Calculated properties

When SrMgZn2Ga (space group I4mm) is calculated with DFT-r2SCAN, the density of states at the Fermi energy is 0.44 per eV per atom.

We ran DFT-r2SCAN on Au4Si (space group Im-3m, #229) and found that its reflectance at 450 nm is 70 %, its reflectance at 550 nm is 65 %, its reflectance at 633 nm is 64 % and its reflectance at 650 nm is 65 %.

When In2Au4K (space group I4/mcm, #140) is calculated with DFT-r2SCAN, the elastic tensor component C11 is 87.5 GPa, the elastic tensor component C12 is 43.9 GPa, the elastic tensor component C13 is 66.2 GPa, the elastic tensor component C33 is 171 GPa, the elastic tensor component C44 is 19.9 GPa and the elastic tensor component C66 is 19.9 GPa.

We ran DFT-r2SCAN on AuTi4PN2 (space group P-6m2, #187) and found that its average volume per atom is 13 Å³/atom.